Calculated properties

Crystal & Space group & Method & Result \\
\hline
Cu$_2$Ge$_3$O$_8$ & C2/m, #12 & DFT (r2SCAN) & elastic stiffness C46 4.6 GPa \\
CH$_2$ClI & Pna2$_1$, #33 & HSE06+D3(BJ) & calculated band-gap energy 4.64 eV \\